- α-tetraphosphorus trisulfide (Pnma): r2SCAN0 volume of the unit cell 1517 Å³, number of formula units Z 8
- CaSe2 (I4/mmm): PET-MAD-S 1.6+D3(BJ) (machine-learned potential) volume of the unit cell (6 atoms) 156.3 Å³
- NiTe (R-3m): HSE06+D3(BJ) volume of the unit cell (hexagonal axes) 229.6 Å³, number of atoms in the cell 12
- SrZn<sub>2</sub>O<sub>3</sub> (Immm): r2SCAN0 volume of the unit cell 145.3 Å³, number of formula units Z 2
- CoTeI (P2<sub>1</sub>/m): rev-vdW-DF2 volume of the unit cell 152.0 Å³, number of formula units Z 2
- half-Heusler LiMgP (F-43m): PET-OMAD-S (machine-learned potential) volume of the unit cell (Z = 4) 212.6 Å³
- AuGaTe<sub>2</sub> (P1): DFT (PBEsol) volume of the unit cell (8 atoms) 222.9 Å³
- LaYRhCu (F-43m): DFT (r2SCAN) volume of the unit cell (Z = 4) 351.6 Å³, volume per atom 21.98 Å³
- YAuGe (P6<sub>3</sub>mc): DFT (PBEsol) volume of the unit cell (6 atoms) 121.7 Å³, volume per atom 20.29 Å³
- NaErO<sub>2</sub> (C2/c): DFT (r2SCAN) volume of the unit cell (32 atoms) 419.8 Å³
- germanium carbide (GeC) (P6<sub>3</sub>/mmc): PET-OMat-S+D3(BJ) (machine-learned potential) volume of the unit cell (4 atoms) 73.22 Å³, volume per atom 18.31 Å³
- Li<sub>3</sub>TlTe<sub>2</sub>Se (P4/mmm): DFT (PBEsol) volume of the unit cell 195.1 Å³, number of formula units Z 1
- Ga<sub>2</sub>HfTaN<sub>5</sub> (Pmc2<sub>1</sub>): DFT (r2SCAN) volume of the unit cell 439.9 Å³, number of formula units Z 4
- BaAu<sub>2</sub>SiTe<sub>4</sub> (I222): SCAN volume of the unit cell 531.1 Å³, number of atoms in the cell 16
- Pt<sub>3</sub>Ni<sub>3</sub>Pb<sub>2</sub> (P-4m2): PET-OMat-S (machine-learned potential) volume of the unit cell (Z = 1) 126.7 Å³, volume per atom 15.84 Å³
- CoNiAl<sub>2</sub> (P2<sub>1</sub>): DFT (PBEsol) volume of the unit cell 95.04 Å³, number of atoms in the cell 8
- Ti<sub>6</sub>CN<sub>5</sub> (P-31m): hybrid DFT (HSE06) volume of the unit cell 113.2 Å³, number of atoms in the cell 12
- Rb<sub>3</sub>BiBr<sub>6</sub> (Pnma): r2SCAN+rVV10 volume of the unit cell 2953 Å³, number of atoms in the cell 80
- Ca4Ga6O13 (I-43m): DFT (PBEsol) volume of the unit cell (46 atoms) 722.9 Å³
- Zr<sub>5</sub>TiN<sub>6</sub> (P-6): MACE-MPA-0 (machine-learned potential) volume of the unit cell (12 atoms) 153.0 Å³
- Zr<sub>2</sub>N<sub>2</sub>S (I4/mmm): WC volume of the unit cell (Z = 2) 203.8 Å³
- Nb<sub>6</sub>SeS<sub>3</sub> (Amm2): GFN1-xTB (tight binding) (remark: doubtful: it relaxed to a cell whose proportions differ from the given one's by over 8%) volume of the unit cell 333.9 Å³, number of formula units Z 2
- RuZr<sub>5</sub>N<sub>5</sub> (C2/m): DFT (r2SCAN) volume of the unit cell 282.0 Å³, number of atoms in the cell 22
- BaAtCl (Pnma): r2SCAN+rVV10 volume of the unit cell 429.2 Å³, number of formula units Z 4
- HgZnS<sub>2</sub> (R3m): DFT (PBEsol) volume of the unit cell (hexagonal axes, 12 atoms) 266.5 Å³
- Ba<sub>2</sub>CaTeO<sub>6</sub> (Fm-3m): DFT (r2SCAN) volume of the unit cell 594.8 Å³, number of atoms in the cell 40
- Ag<sub>7</sub>V<sub>8</sub>O<sub>24</sub> (Pm): DFT (r2SCAN) volume of the unit cell 491.8 Å³, number of formula units Z 1
- CdZnO2 (P4/mmm): AM05 volume of the unit cell 46.49 Å³, number of atoms in the cell 4
- rock-salt NaCl (Fm-3m): DFT (PBEsol) volume of the unit cell (Z = 4) 175.1 Å³
- hcp elemental magnesium (P6<sub>3</sub>/mmc): revPBE volume of the unit cell 46.84 Å³, number of atoms in the cell 2, volume per atom 23.42 Å³
- Pd<sub>3</sub>FeCu<sub>2</sub> (P4/mmm): hybrid DFT (HSE06) volume of the unit cell (6 atoms) 82.27 Å³
- PaNi<sub>2</sub>B<sub>2</sub> (I4/mmm): DFT (r2SCAN) volume of the unit cell (10 atoms) 116.6 Å³